{"compound": "Mg6NiO8", "space_group": "Fm-3m", "method": "r2SCAN+U", "formation enthalpy [eV atom⁻¹]": -2.63}
{"compound": "GeO2", "space_group": "P3_121", "system": "interstitial nickel (Ni_i) diffusion, α-quartz, 2+ charge state, unpaired electrons: 2", "method": "r²SCAN", "[0 0 1] migration barrier [eV]": 0.16, "upper bound on the 3D migration barrier [eV]": 1.35}
{"compound": "YZn3Ga2", "space_group": "C2/m", "method": "r²SCAN", "formation enthalpy [eV atom⁻¹]": -0.38}
{"compound": "SrZn2AlSn", "space_group": "I4mm", "method": "r²SCAN", "ρ × λ (worst axis) [×10⁻¹⁶ Ω m²]": 32.5}
{"compound": "MoRu3", "space_group": "P-6m2", "system": "(10-11) face, terminated by Ru over Ru and Ru", "method": "r²SCAN", "WF [eV]": 4.79}
{"compound": "Cu6Zn3As4S12", "space_group": "R3", "system": "arsenic monovacancy, Wyckoff position 9b at (0.16, 0.12, 1.0)", "method": "r2SCAN with HSE06 band edges", "(−2/−3) level relative to the valence band maximum [eV]": 1.58, "(−2/−3) level's depth below the conduction band minimum [eV]": 0.06}
{"compound": "AuPTe", "space_group": "Cm", "method": "GGA-PBEsol", "Fermi-surface average of vF [10⁵ m/s]": 6.701}
{"compound": "Ba2Sc2O5", "space_group": "Ima2", "method": "r2SCAN with independent particles and HSE06's gap, at 589 nm", "Δn at 589 nm (for hν < direct Eg)": 0.023, "sub-direct-gap refractive index n(589 nm)": 1.98}